r²SCAN predicts that monoclinic Ti5BaO11 (space group P2_1/c) has a vibrational frequency with the highest IR intensity of 212 1/cm, an IR intensity of the most intense mode of 1872 km/mol, an infrared intensity sum of 29856 km/mol and a max. polar LO freq. of 866 1/cm.
r²SCAN+U and HSE06 gives monoclinic CrSc2MnO6 (space group P2_1/c) a vibrational frequency with the highest IR intensity of 508 1/cm, an IR intensity of the most intense mode of 1074 km/mol, an infrared intensity sum of 9762 km/mol and a max. polar LO freq. of 782 1/cm.
r²SCAN+U and HSE06 gives rhombohedral BaMnB2O6 (space group R-3) a vibrational frequency with the highest IR intensity of 1184 1/cm, an IR intensity of the most intense mode of 8598 km/mol, an infrared intensity sum of 12440 km/mol and a max. polar LO freq. of 1367 1/cm.
r²SCAN predicts that δ-TaON has a vibrational frequency with the highest IR intensity of 512 1/cm, an IR intensity of the most intense mode of 3519 km/mol, an infrared intensity sum of 6937 km/mol and a max. polar LO freq. of 848 1/cm.
PBEsol+U gives orthorhombic IrCa2O4 (space group Pbca) a vibrational frequency with the highest IR intensity of 505 1/cm, an IR intensity of the most intense mode of 1199 km/mol, an infrared intensity sum of 6079 km/mol and a max. polar LO freq. of 666 1/cm.
r²SCAN+rVV10 and r²SCAN predicts that orthorhombic Al3Te3I (space group Pnma) has a vibrational frequency with the highest IR intensity of 263 1/cm, an IR intensity of the most intense mode of 426 km/mol, an infrared intensity sum of 1311 km/mol and a max. polar LO freq. of 413 1/cm.
r²SCAN+rVV10 and r²SCAN predicts that monoclinic ZrI4 (space group C2/c) has a vibrational frequency with the highest IR intensity of 170 1/cm, an IR intensity of the most intense mode of 254 km/mol, an infrared intensity sum of 754 km/mol and a max. polar LO freq. of 243 1/cm.
r²SCAN gives monoclinic Na2Zn(SO4)2·4H2O (space group P2_1/c) a vibrational frequency with the highest IR intensity of 3510 1/cm, an IR intensity of the most intense mode of 2190 km/mol, an infrared intensity sum of 19488 km/mol and a max. polar LO freq. of 3540 1/cm.
r²SCAN+rVV10 and r²SCAN predicts that YPS4 (space group P-1) has a vibrational frequency with the highest IR intensity of 604 1/cm, an IR intensity of the most intense mode of 469 km/mol, an infrared intensity sum of 1942 km/mol and a max. polar LO freq. of 633 1/cm.
r²SCAN+U and HSE06 gives CaLaMo2O8 (space group I-4) a vibrational frequency with the highest IR intensity of 665 1/cm, an IR intensity of the most intense mode of 3212 km/mol, an infrared intensity sum of 11332 km/mol and a max. polar LO freq. of 884 1/cm.
r²SCAN predicts that monoclinic Ag2B2Se3S (space group C2) has a vibrational frequency with the highest IR intensity of 604 1/cm, an IR intensity of the most intense mode of 761 km/mol, an infrared intensity sum of 2527 km/mol and a max. polar LO freq. of 647 1/cm.
r²SCAN+rVV10 and r²SCAN gives monoclinic InSbS (space group Cm) a vibrational frequency with the highest IR intensity of 230 1/cm, an IR intensity of the most intense mode of 235 km/mol, an infrared intensity sum of 1055 km/mol and a max. polar LO freq. of 322 1/cm.
r²SCAN+rVV10 and r²SCAN predicts that orthorhombic CdC10N2H8I2 (space group Cmmm) has a vibrational frequency with the highest IR intensity of 1639 1/cm, an IR intensity of the most intense mode of 352 km/mol, an infrared intensity sum of 1684 km/mol and a max. polar LO freq. of 3205 1/cm.
r²SCAN+rVV10 and r²SCAN predicts that tetragonal Al2SbP (space group I-42d) has a vibrational frequency with the highest IR intensity of 417 1/cm, an IR intensity of the most intense mode of 681 km/mol, an infrared intensity sum of 1614 km/mol and a max. polar LO freq. of 452 1/cm.
r²SCAN predicts that tetragonal PdTb2BaO5 (space group P4/mbm) has a vibrational frequency with the highest IR intensity of 602 1/cm, an IR intensity of the most intense mode of 1410 km/mol, an infrared intensity sum of 6917 km/mol and a max. polar LO freq. of 707 1/cm.
r²SCAN gives monoclinic HfS2 (space group P2_1/m) a vibrational frequency with the highest IR intensity of 232 1/cm, an IR intensity of the most intense mode of 583 km/mol, an infrared intensity sum of 1447 km/mol and a max. polar LO freq. of 368 1/cm.
r²SCAN predicts that monoclinic BaVO6As (space group P2_1/c) has a vibrational frequency with the highest IR intensity of 749 1/cm, an IR intensity of the most intense mode of 934 km/mol, an infrared intensity sum of 6708 km/mol and a max. polar LO freq. of 993 1/cm.
r²SCAN predicts that rhombohedral CuSiAsS (space group R3m) has a vibrational frequency with the highest IR intensity of 369 1/cm, an IR intensity of the most intense mode of 417 km/mol, an infrared intensity sum of 811 km/mol and a max. polar LO freq. of 578 1/cm.
r²SCAN predicts that 4M-YSeF has a vibrational frequency with the highest IR intensity of 187 1/cm, an IR intensity of the most intense mode of 196 km/mol, an infrared intensity sum of 1130 km/mol and a max. polar LO freq. of 470 1/cm.
r²SCAN predicts that orthorhombic SbP3O9 (space group C222_1) has a vibrational frequency with the highest IR intensity of 1090 1/cm, an IR intensity of the most intense mode of 2145 km/mol, an infrared intensity sum of 12056 km/mol and a max. polar LO freq. of 1362 1/cm.
r²SCAN+rVV10 and r²SCAN predicts that anti-K2NiF4-type Sr4Sb2O has a vibrational frequency with the highest IR intensity of 308 1/cm, an IR intensity of the most intense mode of 1412 km/mol, an infrared intensity sum of 2963 km/mol and a max. polar LO freq. of 348 1/cm.
r²SCAN gives Y2OS2 (space group P21/c) a vibrational frequency with the highest IR intensity of 229 1/cm, an IR intensity of the most intense mode of 524 km/mol, an infrared intensity sum of 3621 km/mol and a max. polar LO freq. of 502 1/cm.
r²SCAN predicts that rhombohedral Bi6SeO12 (space group R-3) has a vibrational frequency with the highest IR intensity of 242 1/cm, an IR intensity of the most intense mode of 3638 km/mol, an infrared intensity sum of 20806 km/mol and a max. polar LO freq. of 651 1/cm.
r²SCAN+U+rVV10 and HSE06 predicts that orthorhombic MnCoO4 (space group Pmc2_1) has a vibrational frequency with the highest IR intensity of 519 1/cm, an IR intensity of the most intense mode of 1832 km/mol, an infrared intensity sum of 5493 km/mol and a max. polar LO freq. of 724 1/cm.